monoclinic Zn₂MnSe₃ [No. 9], T = 300 K by r2SCAN → cubic forces at classical thermal displacements percent of harmonic 22, four phonon percent of heat carrying phonons scattering 16
BaSrSnTe3 [C2] by SOGGA (remark: doubtful: it includes the strain energy of another functional's geometry) → formation energy -1.17 eV per atom
trigonal CoPtRuO₆ [No. 163], T = 300 K by r²SCAN+U (remark: metallic, and in good metals electrons carry most of the heat; the lattice part leaves out scattering by electrons, so may be too high) → lattice thermal conductivity 8.9 W/(m K), isotopically pure lattice thermal conductivity 8.9 W/(m K), lattice thermal conductivity in 100 nm grains 6.1 W/(m K), lattice thermal diffusivity 3.0 mm²/s, isochoric heat capacity 2.92 MJ/(m³ K), heat capacity weighted anharmonic linewidth percent of frequency 1.0
amorphous Ta62La38 oxide by r2SCAN (remark: a learned potential made the glass) → static dielectric constant 22.3
orthorhombic BaIn₂ [No. 74] by r2SCAN → shear modulus 25.0 GPa, Young's modulus 60.5 GPa, Poisson ratio 0.21, density 6.23 g/cm³, hydrostatic bulk modulus 34.7 GPa, universal anisotropy index 0.28
Ti5Co4Ir [P4/mmm] by r2SCAN → formation energy -0.52 eV per atom
orthorhombic BaMgSnSb₂ [No. 36] by r²SCAN+rVV10 → field gradient Vzz (Ba) 2.19 ×10²¹ V/m², field gradient's asymmetry (Ba) 0.90, quadrupole coupling size (Ba) 12.5 MHz, highest NQR line (Ba) 7.04 MHz, field gradient Vzz (Mg) 0.57 ×10²¹ V/m², field gradient's asymmetry (Mg) 0.29
monoclinic Si₃C [No. 12] by GFN1-xTB (tight binding) → lowest optical phonon at the zone centre (negative if imaginary) 53.65 cm⁻¹
rhombohedral tantalum disulfide [No. 166], -1.6% equibiaxial strain in (0001) by HSE06+D3(BJ) → density of states within about 0.2 eV of the Fermi level 0.366 states/eV per atom, mean Fermi velocity 6.982 10⁵ m/s, energy relative to the unstrained cell 7.317 meV/atom, mean in-plane stress, positive in tension -4.032 GPa
La8IrAl2 [C2/m] by r2SCAN → absorption of a small sphere in water (400 to 700 nm) 15 μm²/μm³, absorption of a small sphere in water (700 to 1350 nm) 4.1 μm²/μm³
orthorhombic Ca₂CoIrN₂ [No. 47] by r2SCAN → density 6.32 g/cm³
NiTe₂/1L WSSe (Se side down) by r²SCAN+rVV10 with HSE06 band edges (remark: this method failed a lab check: a barrier's change between two contacts, against spectra) → electron barrier 1.23 eV, hole barrier 0.702 eV